* Rh2CrAg (P4/mmm, No. 123): PET-OMat-S (machine-learned potential) formation energy 0.03 eV per atom
* Mg5PdIn2 (I4/mmm): r²SCAN colour CIELAB (L*) 92, colour CIELAB (a*) 0.00, colour CIELAB (b*) 2, colour CIELAB (C*) 2